Simulation summary

Hf$_{2}$MoAu [P4/mmm] by r²SCAN => bulk modulus B 160 GPa